{"compound": "Hf2Pt", "space_group": "I4/mmm", "method": "r²SCAN", "DOS at the Fermi level [per eV per atom]": 0.47}
{"compound": "sulphur (S)", "space_group": "P3121", "method": "r2SCAN+rVV10", "energy offset between the first and second valence bands [eV]": 0.93}
{"compound": "Hf2Rh4Pt2B", "space_group": "I4/mmm", "method": "r²SCAN", "2p orbital population per B atom (occupied states)": 2.4, "occupied B 2p band center relative to the Fermi level [eV]": -5.48}
{"compound": "NbOs3 intermetallic", "space_group": "Pm-3m", "method": "HSE", "ν (Hill average)": 0.271, "polycrystalline longitudinal sound velocity [km/s]": 5.775, "polycrystalline transverse sound velocity [km/s]": 3.239, "Debye temperature from elastic constants [K]": 438.3}